When GeSi2Se6 (No. 15) is calculated with r²SCAN+rVV10, the conventional cell volume is 962.3 Å³, the number of atoms in the cell is 36 and the volume per atom is 26.73 Å³. When CaC2-type LuC2 is calculated with PET-OMATPES (a learned potential that was trained on r²SCAN), at its own relaxed structure and not DFT's, the conventional cell volume (Z = 2) is 76.20 Å³. When Fe3Ge (Pm-3m) is calculated with r²SCAN (remark: doubtful), the conventional cell volume is 49.35 Å³ and the number of atoms in the cell is 4. We ran SevenNet-l3i5 (machine-learned potential) on HfPdCuGe2 (No. 119) and found that its conventional cell volume is 163.6 Å³ and its number of atoms in the cell is 10. We ran r²SCAN on Ta3Mo3Al2C4 (P3m1) and found that its conventional cell volume (Z = 1) is 154.2 Å³. When SrCaMgSi2O7 (No. 35) is calculated with r²SCAN, the conventional cell volume is 635.5 Å³ and the number of atoms in the cell is 48. We ran r²SCAN on Tb2Ni2PbSb (No. 115) and found that its conventional cell volume is 131.3 Å³ and its number of atoms in the cell is 6. We ran r²SCAN+U+rVV10 on TiCO3 (P-3) and found that its conventional cell volume is 937.6 Å³, its number of formula units Z is 16 and its volume per atom is 11.72 Å³. When Be3CaO4 (No. 38) is calculated with SevenNet-0 (machine-learned potential), the conventional cell volume is 157.1 Å³ and the number of atoms in the cell is 16. When Ga4Al3InN8 (No. 166) is calculated with PET-OMat-S+D3(BJ) (machine-learned potential), the conventional cell volume (hexagonal axes) is 455.7 Å³, the number of formula units Z is 3 and the volume per atom is 9.495 Å³. We ran PBEsol on HgZnCd3STe4 (P1) and found that its conventional cell volume (10 atoms) is 307.6 Å³. We ran r²SCAN+rVV10+SOC on LaRhGa3 (I4mm) and found that its conventional cell volume is 195.1 Å³, its number of atoms in the cell is 10 and its volume per atom is 19.51 Å³.